Computed values

crystal	space group	system	method	remark	result
KAgC2	#131	-	DFT (LDA)	doubtful: it relaxed to a cell whose proportions differ from the given one's by over 8%	calculated energy band gap 1.64 eV
HfNb2B4	Immm	-	r2SCAN+DMFT at 600 K with a fixed double counting	-	relative DMFT spectral weight of the magnetic ions at the poorer gap edge (taken as 0 for no gap or a gap set by a wide band) 0.00 %
Sc5Ga3	#193	(0001) face, top layer Sc3Ga3, then 2 Sc	DFT-r2SCAN	-	vacuum work function 3.76 eV
Cs2YbIBrCl2	#107	-	r2SCAN+rVV10	-	E above hull 3 meV atom⁻¹; atomization energy per atom 3.62 eV atom⁻¹; mass per unit volume 4.46 g/cc; SOC-corrected formation energy -2.260 eV atom⁻¹